According to r²SCAN, NiAs-type BeTe (space group P63/mmc) has a cell volume of 77.76 Å³, a number of formula units Z of 2 and a volume per atom of 19.44 Å³.

At the r²SCAN level, CaCo3O6 (space group Cmcm) shows a unit-cell volume of 440.8 Å³ and a number of atoms in the cell of 40.

At the HSEsol level, K2AgTaS4 (space group Fddd) shows a unit cell volume of 1753 Å³, a number of atoms in the cell of 64 and a volume per atom of 27.39 Å³.

According to r2SCAN+rVV10, the silver beryllium tin sulfide Ag2BeSnS4 (space group I-42m) has a volume of the unit cell of 333.8 Å³ and a number of atoms in the cell of 16.

At the SevenNet-0 (machine-learned potential) level, CeCu2Al3 (space group P6/mmm) shows a conventional cell volume of 102.6 Å³ and a number of formula units Z of 1.

At the r2SCAN+rVV10 level, XeBr2 (space group Pmc21) shows a unit-cell volume (Z = 26) of 3247 Å³.

At the GGA-PBEsol level, BiBr9Cs3Sb (space group P3m1) shows a cell volume of 523.6 Å³, a number of formula units Z of 1 and a volume per atom of 37.40 Å³.

According to r2SCAN+rVV10, the lithium gold phosphide LiAu2P (space group I41/amd) has a unit cell volume (32 atoms) of 630.1 Å³.

At the GGA-PBEsol level, AlPS3Se (space group P1) shows a volume of the conventional unit cell of 137.2 Å³, a number of formula units Z of 1 and a volume per atom of 22.87 Å³.

According to GGA-PBE, rock-salt tantalum carbide has a volume of the unit cell of 89.76 Å³ and a number of atoms in the cell of 8.

According to r²SCAN, CaRh2GeSi (space group P4/nmm) has a unit cell volume (10 atoms) of 171.3 Å³.

According to r²SCAN, the rubidium lead fluoride RbPb2F5 (space group Immm) has a cell volume (16 atoms) of 298.7 Å³.